Simulation summary

Task: estimate the DFT-r2SCAN result for ZrTi2Bi (space group P42/mmc).
Answer: cell volume V (8 atoms) 163.0 Å³ and volume per atom 20.38 Å³

Q: What does DFT-HSE06 give for CuBS2 (space group Pna21)?
A: The cell volume V (16 atoms) is 227.7 Å³.